First-principles data

Ba2YAg5S6 [C2/m, No. 12] was studied in r2SCAN meta-GGA, where its elastic constant (C44) equals 15.8 GPa, its elastic constant (C55) equals 23.4 GPa, its elastic constant (C66) equals 29.2 GPa, its elastic constant (C15) equals 7.8 GPa, its elastic constant (C25) equals -1.1 GPa and its elastic constant (C35) equals 13.2 GPa.
Within r2SCAN meta-GGA, Na3RhH6 [Pnma, No. 62] is found to have an elastic constant (C11) of 58.6 GPa, an elastic constant (C12) of 5.8 GPa, an elastic constant (C13) of 21.5 GPa, an elastic constant (C22) of 65.9 GPa, an elastic constant (C23) of 18.1 GPa and an elastic constant (C33) of 60.1 GPa.